Computed values

Compound & Space group & Method & Remark & Result \\
\hline
(In$_{2}$O$_{3}$)$_{0.835}$(HfO$_{2}$)$_{0.165}$ glass & - & r2SCAN+rVV10 & a learned potential made the glass & Cahill-Pohl minimum thermal conductivity at 300 K 0.89 W/(m K); Cahill-Pohl minimum thermal conductivity at high temperature 0.99 W/(m K); longitudinal speed of sound 4.98 km/s; transverse speed of sound 2.47 km/s \\
FeGaMn$_{6}$N$_{2}$ & No. 225 & r2SCAN+DMFT at 600 K with a fixed double counting, paramagnetic & - & paramagnet's gap by DMFT 0.0 eV; largest instantaneous local moment along one axis by DMFT 3.06 μB; paramagnet's largest lasting local moment along one axis by DMFT 2.60 μB \\
FeRhIr3B3 & Pmmm & r²SCAN & - & theoretical band gap 0.0 eV \\
HfO$_{4}$Zr & No. 109 & r²SCAN & - & volume 13 Å³ per atom \\